Computed values

formula; symmetry; case; method; remark; result; experiment
triclinic chromium vanadium sulfide (CrV₃S₆); No. 2; -; r2SCAN; -; ρλ along the worst axis 148 ×10⁻¹⁶ Ω m²; -
C12H12HoNaO12; C2221; -; r2SCAN+rVV10; 4f levels left out; "energy above the ground-state hull 132 meV/atom; theoretical density 2.36 g cm⁻³"; -
cubic Cu₃SbS₄; No. 215; under biaxial strain of -3% in the (110) plane, other dimensions fixed; r2SCAN; -; "N(E) within ~0.2 eV of E_F 0.193 states/eV per atom; E_strain 3.602 meV/atom; mean in-plane stress (negative in compression) -1.418 GPa"; -
Sc11Ir4Al9; Cmmm; -; r2SCAN; -; "real permittivity ε′ at 633 nm -1.1; imaginary part of the relative permittivity at 633 nm 19"; -
Hg2Sn; P-3m1; -; r2SCAN+rVV10; -; magnetic moment per atom 0.0 μB per atom; -
HfN(100)/monolayer PdSe₂ contact; -; -; r2SCAN+rVV10; the sheet didn't stay whole; "unrelaxed work of separation W_sep 3.94 J m-2; monolayer–substrate separation 2.62 Å; contact work function 2.25 eV; vacuum level shift on adding the 2D layer 2.86 eV"; -
AgZnAsS3; Cc; at 300 K; r2SCAN; -; "Λ_median of heat-carrying phonons 28 nm; v_median of heat-carrying phonons 1.8 km/s; median phonon lifetime (heat-carrying modes) 11 ps"; -
Sc5Ni4Zn; P4/mmm; -; r2SCAN; -; "principal EFG component V_zz at the Zn site -0.47 ×10²¹ V/m²; η_Q(Zn) 0.00; absolute value of the nuclear quadrupole coupling constant of zinc 1.39 MHz; highest Zn NQR frequency 0.418 MHz"; -
rhombohedral potassium sodium cadmium chloride (K₃Na₃CdCl₈); No. 166; -; HSE06; -; "calculated direct band gap 5.59 eV; calculated band gap including spin-orbit coupling 5.57 eV"; -
LiAgSb; F-43m; -; r2SCAN; -; ρ(300 K) for 8 nm × 8 nm wire from r2SCAN 25.8 μΩ·cm; -
monoclinic scandium zirconium nickel silicide (ScZrNiSi₂); No. 12; -; r2SCAN; -; ρλ along the worst axis 26.1 ×10⁻¹⁶ Ω m²; -
24R-SiC; -; -; r2SCAN+rVV10; -; "shear modulus G 203 GPa; tensile modulus 470 GPa"; "SiC (phase not stated): shear modulus = 179 GPa (ceramic, armour-grade tile, density 3.152 g/cm3, ultrasonic); SiC (α, P63mc): Young's modulus = 466 GPa (ceramic, sintered, Hexoloy)"